Simulation summary

CsCl-type FeCo by r2SCAN+rVV10 → width of the photon-energy range with indefinite permittivity 0.00 eV, chroma 2, color coordinate L* 76, a* value 2, b* component in CIE L*a*b* color space 1, minimum plasma energy over polarizations 7.15 eV
Tm₆Ni₂Sn [Immm] by r²SCAN → width of the photon-energy range with indefinite permittivity 0.00 eV, chroma 4, color coordinate L* 77, a* value 1, b* component in CIE L*a*b* color space 4, minimum plasma energy over polarizations 1.55 eV
TaAs4 [C2/c] by r2SCAN+rVV10 → width of the photon-energy range with indefinite permittivity 0.00 eV, chroma 2, color coordinate L* 73, a* value 0.00, b* component in CIE L*a*b* color space 2, minimum plasma energy over polarizations 3.55 eV
CsGe₂I₆ [Fm3̄m] by r²SCAN → width of the photon-energy range with indefinite permittivity 0.00 eV, chroma 10, color coordinate L* 70, a* value -9, b* component in CIE L*a*b* color space 3, minimum plasma energy over polarizations 2.32 eV
Er3Cu4Ge4 [Immm] by r²SCAN → width of the photon-energy range with indefinite permittivity 0.00 eV, chroma 4, color coordinate L* 73, a* value 4, b* component in CIE L*a*b* color space -1, minimum plasma energy over polarizations 2.59 eV
tetragonal BaNi₂As₂ [I4/mmm] by r2SCAN+rVV10 → width of the photon-energy range with indefinite permittivity 0.00 eV, chroma 8, color coordinate L* 66, a* value 3, b* component in CIE L*a*b* color space 7, minimum plasma energy over polarizations 2.84 eV